DFT results

## MnCsCl2F (space group R3m, rhombohedral)
r²SCAN+rVV10 results
unit-cell volume (hexagonal axes): 1121 Å³
number of atoms in the cell: 45
volume per atom: 24.92 Å³

## GaInPd2 (space group P4/mmm, tetragonal)
r²SCAN-L results
unit-cell volume: 65.58 Å³
number of formula units Z: 1

## Au4Sc2YLaSi4 (space group C2/m, monoclinic)
vdW-DF2 results
unit-cell volume (24 atoms): 522.9 Å³

## TiCaO3 (space group P4mm, tetragonal)
PBEsol results
unit-cell volume (5 atoms): 58.26 Å³

## SnNiSr (space group P21/c, monoclinic)
r2SCAN results
unit-cell volume (Z = 4): 298.8 Å³

## MoTaN (space group R3m, rhombohedral)
PET-OMAD-S (machine-learned potential) results
unit-cell volume (hexagonal axes): 111.5 Å³
number of atoms in the cell: 9

## Na2KAs (space group Immm, orthorhombic)
r2SCAN results
unit-cell volume (Z = 2): 197.2 Å³

## Co3Sc (space group Pm-3m, cubic)
r2SCAN results
unit-cell volume: 51.36 Å³
number of atoms in the cell: 4

## Pd2AsTe3 (space group P-3m1, trigonal)
PBEsol results
unit-cell volume (12 atoms): 269.2 Å³

## SrCuZn2Ga (space group Imm2)
LDA results
unit-cell volume (Z = 2): 180.5 Å³
volume per atom: 18.05 Å³

## Al2GaScN4 (space group Pm, monoclinic)
BLYP results
unit-cell volume (8 atoms): 98.34 Å³

## Nb2Hf2C3N (space group Pmmm, orthorhombic)
MS-PBEl results
unit-cell volume: 93.26 Å³
number of formula units Z: 1

## Bi2Sr2Ba (space group P-3m1, trigonal)
HSE06 results
remark: doubtful: two programs disagree under PBEsol
unit-cell volume (5 atoms): 223.3 Å³

## NbTaY6O14 (space group C2/m, monoclinic)
MACE-MPA-0+D3(BJ) (machine-learned potential) results
unit-cell volume: 587.2 Å³
number of formula units Z: 2

## MgSO4 (space group F-43m, cubic)
SevenNet-l3i5 (machine-learned potential) results
unit-cell volume (Z = 4): 483.0 Å³

## wurtzite-derived Zn2SbN3
HSE06 results
unit-cell volume (Z = 4): 310.6 Å³

## Mn2SrO4 (space group P21/m, monoclinic)
r²SCAN+U+rVV10 results
unit-cell volume (14 atoms): 160.9 Å³

## Ga3As2Sb (space group P2/m, monoclinic)
PET-MAD-S 1.6 (machine-learned potential) results
unit-cell volume (Z = 2): 245.6 Å³

## Ca2GeS3 (space group P-3m1, trigonal)
PET-MAD-S 1.6 (machine-learned potential) results
unit-cell volume: 134.8 Å³
number of formula units Z: 1
volume per atom: 22.47 Å³

## BeCu2GeTe4 (space group I-4, tetragonal)
r2SCAN results
unit-cell volume: 410.2 Å³
number of formula units Z: 2
volume per atom: 25.64 Å³

## In3Ag3Y3SrBa2 (space group Imm2, orthorhombic)
HSE12 results
unit-cell volume: 722.0 Å³
number of formula units Z: 2

## PtBaSb2 (space group P2/m, monoclinic)
r²SCAN+rVV10 results
unit-cell volume (Z = 1): 116.0 Å³

## CdTe
PET-OMat-S+D3(BJ) (machine-learned potential) results
unit-cell volume: 277.9 Å³
number of formula units Z: 4
volume per atom: 34.73 Å³

## Ir2TiZr5 (space group P-4m2, tetragonal)
PBEsol results
unit-cell volume: 148.0 Å³
number of formula units Z: 1
volume per atom: 18.50 Å³